Calculated properties

Ba2Sr2SnTe5 (Imm2, orthorhombic); r2SCAN+rVV10; total magnetic moment per formula unit: 0.00 μB
Sr3Ce2UN6 (C2/m, monoclinic); DFT-r2SCAN; total magnetic moment per formula unit: 0.00 μB
CsFeSe2 (Immm, orthorhombic); DFT-PBE; total magnetic moment per formula unit: 0.00 μB
Sc3ZrC3 (R3c, rhombohedral); r2SCAN+rVV10; total magnetic moment per formula unit: 0.00 μB
Ag3ReBr7 (Cm, monoclinic); r2SCAN+rVV10; total magnetic moment per formula unit: 0.00 μB
Li2CuTiO4 (C2/m, monoclinic); r2SCAN+U; total magnetic moment per formula unit: 0.00 μB
Li2Ni3F8 (R-3m, rhombohedral); r2SCAN+U (remark: the magnetic order is undecided); total magnetic moment per formula unit: 6.00 μB
SbMnSe5 (P21/m, monoclinic); r2SCAN+rVV10 (remark: another spin order may be lower); total magnetic moment per formula unit: 3.22 μB
HfCu (Cm, monoclinic); DFT-r2SCAN; total magnetic moment per formula unit: 0.00 μB
SrAu (Pnma); DFT-PBEsol; total magnetic moment per formula unit: 0.00 μB
SrZrSe3 (strontium zirconium selenide) (Pnma, orthorhombic); DFT-PBE; total magnetic moment per formula unit: 0.00 μB
La2NiO4 (I4/mmm, tetragonal); DFT-PBEsol (remark: other calculations of this phase find no net moment); total magnetic moment per formula unit: 0.84 μB
WVO4 (Cmmm, orthorhombic); revTPSS; total magnetic moment per formula unit: 2.17 μB
FeCo5 (C2/m); DFT-r2SCAN; total magnetic moment per formula unit: 12.4 μB
LiThFeH5 (Imm2); DFT-r2SCAN; total magnetic moment per formula unit: 0.00 μB
TiVTaS6 (P3m1, trigonal); rVV10 (remark: another spin order may be lower); total magnetic moment per formula unit: 1.00 μB
HfVS4 (P21/m, monoclinic); DFT-PBEsol (remark: another spin order may be lower); total magnetic moment per formula unit: 1.00 μB
YCoB4 (Pbam, orthorhombic); DFT-PBE; total magnetic moment per formula unit: 0.00 μB
Heusler TiCo2Al (Fm-3m, cubic); WC; total magnetic moment per formula unit: 0.94 μB
LaMn6CoO12 (C2/m, monoclinic); DFT-r2SCAN (remark: another spin order may be lower); total magnetic moment per formula unit: 24.0 μB
Mg2FeO3 (P21/m, monoclinic); r2SCAN+U; total magnetic moment per formula unit: 0.00 μB
CoPtNi2 (I-4m2, tetragonal); DFT-PBEsol; total magnetic moment per formula unit: 3.39 μB
MnNi2GaH (P4/mmm); DFT-r2SCAN; total magnetic moment per formula unit: 0.00 μB
cubic lead titanate; DFT-r2SCAN; total magnetic moment per formula unit: 0.00 μB
CaAu3 (Pm-3m); DFT-PBE; total magnetic moment per formula unit: 0.00 μB
Y2HfO5 (Cmcm, orthorhombic); DFT-r2SCAN; total magnetic moment per formula unit: 0.00 μB
LaTaO4 (I41/a); DFT-PBE; total magnetic moment per formula unit: 0.00 μB
Tl3Mo15Se19 (P21/m, monoclinic); DFT-r2SCAN; total magnetic moment per formula unit: 0.00 μB
BaZrSi3O9 (P-6c2); r2SCAN+rVV10; total magnetic moment per formula unit: 0.00 μB
K2HfS3 (Fddd, orthorhombic); DFT-r2SCAN; total magnetic moment per formula unit: 0.00 μB
SrCu3O4 (Cmmm, orthorhombic); r2SCAN+D4 (remark: other calculations of this phase find no net moment); total magnetic moment per formula unit: 1.00 μB
CaAg10Al2 (Immm, orthorhombic); DFT-r2SCAN; total magnetic moment per formula unit: 0.00 μB